DFT results

Within r2SCAN meta-GGA, Ni2RhPt8 [P-1] is found to have an abs(m_spin) on Ni (SOC) of 1.09 μB, an abs(m_spin) on Rh (SOC) of 0.73 μB, an abs(m_spin) on Pt (SOC) of 0.26 μB and a spin contribution to the total magnetic moment with SOC of 4.79 μB per formula unit.
Within r²SCAN with spin–orbit coupling, electrons in ZnBeSe2 [Cm] is found to have a maximum power factor per unit relaxation time (PF/τ) at 300 K of 10 ×10¹⁰ W/(m K² s), a maximum power factor per unit relaxation time (PF/τ) at 600 K of 30 ×10¹⁰ W/(m K² s) and a maximum power factor per unit relaxation time (PF/τ) at 900 K of 58 ×10¹⁰ W/(m K² s).
A native H interstitial (Hᵢ) in hexagonal indium formate [P6₃] (in equilibrium with the phases into which the crystal would decompose) was studied in r²SCAN+rVV10 with HSE06 band edges, where its defect formation energy ΔHD,q (q = +1, EF = EV) equals -2.15 eV and its defect formation energy ΔHD,q (q = -1, EF = EV) equals 5.60 eV.
Within r²SCAN+rVV10, the 121Sb Mössbauer spectrum of rhombohedral BiAu₂Sb₃ [R3̄] is found to have an antimony isomer shift referenced to InSb of -2.12 mm/s, a nuclear quadrupole coupling constant of antimony of 0.90 mm/s, a Sb-site Vzz of -2.05 ×10²¹ V/m² and a η of the EFG at Sb of 0.72.